Calculated properties

- Bi$_{2}$AlLi$_{3}$ [No. 72]: r2SCAN meta-GGA lattice vibrational entropy at 50 K 40.8 J/(mol K), lattice vibrational entropy at 100 K 90.6 J/(mol K), lattice vibrational entropy at 200 K 168.0 J/(mol K), lattice vibrational entropy at 298 K 221.4 J/(mol K), lattice vibrational entropy at 600 K 321.6 J/(mol K), lattice vibrational entropy at 1000 K 397.2 J/(mol K)
- chalcopyrite magnesium silicon arsenide (MgSiAs2): r2SCAN, quasi-harmonic to first order, at constant pressure, with the electrons' part, if any r2SCAN isobaric heat capacity at 300 K 88.8 J/(mol K)
- AlFeSi [No. 12]: PBEsol+DMFT electronic specific heat coefficient 7.791 mJ/(mol K²)
- NbCu$_{3}$TeSe$_{3}$ [No. 160]: r2SCAN meta-GGA C$_{V}$,m at 50 K 68.8 J/(mol K), C$_{V}$,m at 100 K 135.2 J/(mol K), C$_{V}$,m at 200 K 177.6 J/(mol K), C$_{V}$,m at 298 K 188.8 J/(mol K), C$_{V}$,m at 600 K 196.8 J/(mol K), C$_{V}$,m at 1000 K 198.4 J/(mol K)
- RuMn$_{2}$Ti$_{3}$ [No. 123]: PBEsol+DMFT electronic specific heat coefficient 15.816 mJ/(mol K²)
- K4LiCe3S8 [R-3m]: r2SCAN+rVV10 energy above the hull (EAH) 22 meV atom⁻¹, cohesive energy per atom 4.58 eV/atom, electronic DOS g(E$_{F}$) 0.88 per eV per atom, unrenormalized Sommerfeld coefficient γ$_{0}$ 33.3 mJ/(mol K²), D$_{calc}$ 3.32 g/cm^3
- scandium selenite (Sc2(SeO3)3) [No. 176]: r2SCAN meta-GGA lattice vibrational entropy at 50 K 32 J/(mol K), lattice vibrational entropy at 100 K 92 J/(mol K), lattice vibrational entropy at 200 K 209 J/(mol K), lattice vibrational entropy at 298 K 304 J/(mol K), lattice vibrational entropy at 600 K 510 J/(mol K), lattice vibrational entropy at 1000 K 679 J/(mol K)
- Zr3AuZn8 [R3m]: r2SCAN meta-GGA energy above the hull (EAH) 53 meV atom⁻¹, cohesive energy per atom 3.00 eV/atom, electronic DOS g(E$_{F}$) 0.51 per eV per atom, unrenormalized Sommerfeld coefficient γ$_{0}$ 14.3 mJ/(mol K²), D$_{calc}$ 8.56 g/cm^3, energy of formation including the spin-orbit interaction -0.310 eV/atom
- AuLa$_{2}$Ca [No. 63]: r2SCAN meta-GGA energy above the hull (EAH) 65 meV atom⁻¹, cohesive energy per atom 3.76 eV/atom, electronic DOS g(E$_{F}$) 0.94 per eV per atom, unrenormalized Sommerfeld coefficient γ$_{0}$ 8.88 mJ/(mol K²), D$_{calc}$ 6.51 g/cm^3, energy of formation including the spin-orbit interaction -0.437 eV/atom
- CaCu2Ga3 [P6/mmm]: PET-MAD, by thermodynamic integration melting temperature from a universal interatomic potential 762 K, heat of fusion by a universal potential 55.2 kJ/mol, volume change on melting (universal potential) 5.5 %
- Ga$_{6}$AuY [No. 123], element: Y: r2SCAN, harmonic, at constant volume lattice specific heat at 298 K in the harmonic approximation (r2SCAN) 192.0 J/(mol K)
- CdCoGd$_{4}$ [No. 216]: r2SCAN+DMFT at 600 K with a fixed double counting magnetic-ion share of the DMFT DOS at the gap edge where that share is smaller (0 if gapless or if a wide band sets the gap) 0.00 %, electronic heat capacity coefficient by DMFT 9.54 mJ/(mol K²)
- GaZn$_{3}$Ag$_{4}$ [No. 123]: r2SCAN meta-GGA energy above the hull (EAH) 44 meV atom⁻¹, cohesive energy per atom 2.34 eV/atom, electronic DOS g(E$_{F}$) 0.22 per eV per atom, unrenormalized Sommerfeld coefficient γ$_{0}$ 4.08 mJ/(mol K²), D$_{calc}$ 9.13 g/cm^3
- NiCrTi$_{2}$ [No. 225]: r2SCAN meta-GGA energy above the hull (EAH) 100 meV atom⁻¹, cohesive energy per atom 4.49 eV/atom, electronic DOS g(E$_{F}$) 0.51 per eV per atom, unrenormalized Sommerfeld coefficient γ$_{0}$ 4.76 mJ/(mol K²), D$_{calc}$ 6.41 g/cm^3
- MoV$_{3}$ [No. 225]: DFT (PBEsol) lowest q = 0 optical phonon frequency ν$_{opt}$ (minus sign if imaginary) 232.9 1/cm, isotropically averaged linear thermal expansion coefficient (TEC) at 300 K 7.173 ppm/K, Grüneisen constant γ at 300 K 1.604, heat capacity at 300 K under constant pressure 96.08 J/(mol K), S at 298.15 K 111.32 J/(mol K)
- CoSc$_{2}$ [No. 12]: r2SCAN meta-GGA energy above the hull (EAH) 46 meV atom⁻¹, cohesive energy per atom 4.41 eV/atom, electronic DOS g(E$_{F}$) 0.60 per eV per atom, unrenormalized Sommerfeld coefficient γ$_{0}$ 4.20 mJ/(mol K²), D$_{calc}$ 4.28 g/cm^3
- NiSc$_{3}$Si$_{3}$ [No. 62]: r2SCAN meta-GGA energy above the hull (EAH) 19 meV atom⁻¹, cohesive energy per atom 5.26 eV/atom, electronic DOS g(E$_{F}$) 0.51 per eV per atom, unrenormalized Sommerfeld coefficient γ$_{0}$ 8.40 mJ/(mol K²), D$_{calc}$ 3.99 g/cm^3
- CsCl-type TmAu [Pm-3m]: r2SCAN meta-GGA (remark: 4f levels left out) energy above the hull (EAH) 28 meV atom⁻¹, electronic DOS g(E$_{F}$) 0.46 per eV per atom, unrenormalized Sommerfeld coefficient γ$_{0}$ 2.16 mJ/(mol K²), D$_{calc}$ 13.92 g/cm^3, energy of formation including the spin-orbit interaction -0.979 eV/atom
- Ag$_{2}$BaS$_{2}$ [No. 139]: PET-OMAD-S (machine-learned potential) lowest q = 0 optical phonon frequency ν$_{opt}$ (minus sign if imaginary) 50.53 1/cm, isotropically averaged linear thermal expansion coefficient (TEC) at 300 K 31.01 ppm/K, in-plane (⊥ c) coefficient of linear thermal expansion at 300 K 22.02 ppm/K, linear expansion coefficient α$_{∥c}$ at 300 K 48.99 ppm/K, Grüneisen constant γ at 300 K 3.060, heat capacity at 300 K under constant pressure 130.55 J/(mol K)
- Y3Nb2Al9 [Immm]: r2SCAN meta-GGA energy above the hull (EAH) 111 meV atom⁻¹, cohesive energy per atom 4.53 eV/atom, electronic DOS g(E$_{F}$) 0.46 per eV per atom, unrenormalized Sommerfeld coefficient γ$_{0}$ 15.3 mJ/(mol K²), D$_{calc}$ 4.18 g/cm^3
- AlAgPtPd [No. 99]: r2SCAN meta-GGA energy above the hull (EAH) 14 meV atom⁻¹, cohesive energy per atom 4.72 eV/atom, electronic DOS g(E$_{F}$) 0.25 per eV per atom, unrenormalized Sommerfeld coefficient γ$_{0}$ 2.36 mJ/(mol K²), D$_{calc}$ 11.97 g/cm^3, energy of formation including the spin-orbit interaction -0.642 eV/atom
- NiCoTe$_{2}$O$_{2}$ [No. 99], -2.4% (001) biaxial strain: PBEsol+DMFT electronic specific heat coefficient 21.372 mJ/(mol K²)
- FeNb$_{4}$P [No. 124]: r2SCAN meta-GGA energy above the hull (EAH) 131 meV atom⁻¹, cohesive energy per atom 5.99 eV/atom, electronic DOS g(E$_{F}$) 0.80 per eV per atom, unrenormalized Sommerfeld coefficient γ$_{0}$ 11.28 mJ/(mol K²), D$_{calc}$ 8.02 g/cm^3
- IrTa$_{2}$S$_{6}$ [No. 12]: r2SCAN+rVV10 energy above the hull (EAH) 93 meV atom⁻¹, cohesive energy per atom 5.67 eV/atom, electronic DOS g(E$_{F}$) 0.24 per eV per atom, unrenormalized Sommerfeld coefficient γ$_{0}$ 5.13 mJ/(mol K²), D$_{calc}$ 7.18 g/cm^3, energy of formation including the spin-orbit interaction -0.922 eV/atom